Crystal  Symmetry  System  Functional  Remark  Result
As2O8SrZn2  #14  vacancy on the As sublattice (V_{As}), Wyckoff 4e, x = 0.45, y = 0.7, z = 0.06  DFT-HSE06  further charges may be stable  (3−/1−) charge transition level above the VBM 3.73 eV; (3−/1−) charge transition level below the CBM 1.34 eV; (5−/3−) charge transition level above the VBM 4.99 eV; (5−/3−) charge transition level below the CBM 0.08 eV
α-quartz GeO2  -  Cr dopant on a Ge site (Cr_{Ge})  DFT-HSE06  -  (1+/2+) charge transition level above the VBM 0.92 eV; (1+/2+) charge transition level below the CBM 4.68 eV; (0/1+) charge transition level above the VBM 2.11 eV; (0/1+) charge transition level below the CBM 3.48 eV; (1−/0) charge transition level above the VBM 4.66 eV; (1−/0) charge transition level below the CBM 0.93 eV